InAs grown in a hydrogen ambient (10^−2.5 bar, 800 °C, anion share 0.5) with Zn at a doping level of 10^18.6 cm⁻³ and given a post-growth anneal at 375 °C was studied in VASP (PBEsol) (remark: in holes, at the solubility limit), where its log₁₀ of the upper limit on doping in cm⁻³ equals 20.52.